compound & space group & case & observed & functional & remark & static k value \\
\hline
RbN$_{3}$ & I4/mcm & using the CsN$_{3}$ cell parameters & - & DFT-r2SCAN & - & 9 \\
Mg$_{2}$CdZnTeSe$_{3}$ & Pmm2 & - & - & DFT-r2SCAN & - & 8 \\
BaZrN$_{2}$ & P4/nmm & - & - & DFT-r2SCAN & - & 30 \\
Li2SnO3 & Cmmm & - & - & DFT-PBEsol & - & 12 \\
Ba5Sb4 & Cmce & - & - & r2SCAN and r2SCAN+rVV10 & - & 18 \\
alpha-V2O5 & Pmmn & - & static permittivity 14 & DFT-PBEsol & doubtful: two programs disagree under PBEsol & 17 \\
CsInCdCl6 & P312 & - & - & DFT-PBEsol & - & 7 \\
MgIn$_{2}$ZrN$_{4}$ & I-42m & - & - & DFT-PBEsol & - & 12 \\
MnRhSnO$_{6}$ & P4$_{2}$nm & - & - & PBEsol+U & - & 21 \\
LiTa$_{3}$O$_{8}$ & P2$_{1}$/c & - & - & DFT-PBEsol & - & 29 \\
IrNb$_{3}$(PO$_{4}$)$_{6}$ & R3 & - & - & DFT-r2SCAN & - & 11 \\
BaGd$_{2}$Sc$_{2}$O$_{7}$ & P4$_{2}$/mnm & - & - & r2SCAN and HSE06 & - & 22 \\
melilite-type Na$_{2}$LiBe$_{2}$F$_{7}$ & - & - & - & DFT-r2SCAN & - & 6 \\
olivine-type Mn2SiS4 & Pnma & - & - & r2SCAN and HSE06 & - & 12 \\
NiV$_{2}$Te$_{2}$O$_{10}$ & P-1 & - & - & r2SCAN+U and HSE06 & - & 22 \\
BeCd$_{4}$SSe$_{4}$ & R3m & - & - & DFT-r2SCAN & - & 10 \\
CuMgP$_{2}$O$_{7}$ & P-1 & - & - & r2SCAN and HSE06 & - & 7 \\
Ba$_{4}$Mn$_{2}$O$_{7}$ & Cmce & - & - & r2SCAN+U and HSE06 & - & 15 \\
BaCa$_{4}$Se$_{5}$ & C2/m & - & - & r2SCAN and r2SCAN+rVV10 & - & 12 \\
Tb2O2Te & I4/mmm & - & - & DFT-r2SCAN & - & 22 \\
Rb$_{4}$SSe & P4/mmm & +0.5% isotropic strain within the (001) plane & - & DFT-r2SCAN & - & 6 \\
BaZnTi2O6 & C2/c & - & - & DFT-r2SCAN & - & 14 \\
Ca3S2Se & P-3m1 & - & - & DFT-PBEsol & - & 12 \\
Sr$_{2}$LaTaO$_{6}$ & Pc & - & Sr(La0.5Ta0.5)O3 (alloy, P21/c): static permittivity 27.1 (ceramic, at 8.4 GHz) & DFT-r2SCAN & - & 28 \\
Rb2LiVCl6 & C2/m & - & - & r2SCAN+U and HSE06 & - & 8 \\
La$_{2}$CuTiO$_{6}$ & P2$_{1}$/c & - & - & r2SCAN and HSE06 & - & 35 \\
AuPbAs & R3m & - & - & DFT-r2SCAN & doubtful & 18 \\
RbMnAs & P4/nmm & - & - & r2SCAN+rVV10 and HSE06 & - & 10 \\
Sr$_{3}$FeRhO$_{6}$ & R-3c & - & - & r2SCAN+U and HSE06 & - & 14 \\
AgAlS$_{2}$ & P6$_{3}$/mmc & - & - & r2SCAN+D3(BJ)-ATM & - & 9 \\
CaBiGaB$_{2}$O$_{7}$ & Cmm2 & - & - & DFT-r2SCAN & - & 20 \\
Cu$_{2}$ScGaO$_{4}$ & P-3m1 & - & - & DFT-r2SCAN & - & 11 \\